{"compound": "triclinic C7H7BrO4", "space_group": "P-1", "method": "r²SCAN+D3(BJ)", "remark": "doubtful", "electron effective mass m* [m_e]": 8.23}